First-principles data

A (001) slab of Ni1 Pt2 (I4₁/amd) (5.7 Å thick layer) was studied in PBEsol+DMFT, where its Sommerfeld constant equals 37.47 mJ/(mol K²). Within PBEsol+DMFT, C15 ScNi₂ is found to have a Sommerfeld constant of 4.917 mJ/(mol K²). Ir1 Ni5 (P-62m) was studied in PBEsol+DMFT, where its Sommerfeld constant equals 53.568 mJ/(mol K²). Ni1 Pd1 Sn4 (P4/mmm) was studied in PBEsol+DMFT, where its Sommerfeld constant equals 7.116 mJ/(mol K²). F9 Pd1 Pt2 (P321) was studied in PBEsol+DMFT, where its Sommerfeld constant equals 32.65 mJ/(mol K²). Within PBEsol+DMFT, B6 Nb1 W2 (R-3m) is found to have a Sommerfeld constant of 7.047 mJ/(mol K²). Within PBEsol+DMFT, Ni5S5O3 (Cm) is found to have a Sommerfeld constant of 27.24 mJ/(mol K²). W2VC3 (Cm) was studied in PBEsol+DMFT, where its Sommerfeld constant equals 9.552 mJ/(mol K²). Ir3 Mn1 Nb2 (P2/m) was studied in PBEsol+DMFT, where its Sommerfeld constant equals 29.772 mJ/(mol K²). Within PBEsol+DMFT, Cr1 Fe2 Ir9 (P-3m1) is found to have a Sommerfeld constant of 45.84 mJ/(mol K²). Hf4 In1 Rh1 (P4/mmm) was studied in PBEsol+DMFT, where its Sommerfeld constant equals 10.614 mJ/(mol K²). Within PBEsol+DMFT, TiZrGe2Si2 (F222) is found to have a Sommerfeld constant of 5.484 mJ/(mol K²). Ge2 Nb2 Ta1 (P4/mbm) was studied in PBEsol+DMFT, where its Sommerfeld constant equals 7.315 mJ/(mol K²). Within PBEsol+DMFT, La3VSb5 (P63/mcm) is found to have a Sommerfeld constant of 78.579 mJ/(mol K²). LaYMn2Fe2P4 (C222) was studied in PBEsol+DMFT, where its Sommerfeld constant equals 18.01 mJ/(mol K²). A (110) slab of Ag4 Co1 Sc5 (P4/mmm) (4.6 Å thick layer) was studied in PBEsol+DMFT, where its Sommerfeld constant equals 30.62 mJ/(mol K²).